Simulation summary

* titanium nickel antimonide (TiNiSb) (space group F$\bar{4}$3m, cubic), 121Sb nuclear gamma resonance (NGR) spectrum: DFT-r2SCAN Sb isomer shift relative to InSb 2.88 mm/s, quadrupolar coupling constant at the Sb nucleus 0.12 mm/s, principal EFG component V$_{zz}$ at the Sb site -0.26 ×10²¹ V/m², electric field gradient asymmetry η at the antimony nucleus 0.00